DFT results

Task: estimate the r2SCAN meta-GGA result for a Ge substitutional on As (Ge(As)) (next to 4 In) in In6GaP4As3 (Cm) (1 in 9).
Answer: ΔE_sub 1.49 eV

Q: What does PET-OMAD-S (machine-learned potential) give for a Pb substitutional on Al (Pb(Al)) in Ta2NiAl3 intermetallic (R-3m) (1 in 12)?
A: The ΔE_sub is 2.96 eV.

Q: What does r2SCAN meta-GGA give for a Pb substitutional on Ge (Pb(Ge)) (site 1 of 2) in Fe2AlGe (iron aluminum germanide) (Pm-3m) (1 in 8) (remark: doubtful: the cells may be in different spin or electronic states, so their differences needn't come from the stated change)?
A: The ΔE_sub is 3.18 eV.

Q: What does HSE06+D3(BJ) give for a Bi substitutional on Te (Bi(Te)) in Ga4TeS3 (P3m1) (1 in 4) (remark: doubtful: it includes the strain energy of another functional's geometry)?
A: The ΔE_sub is 1.13 eV.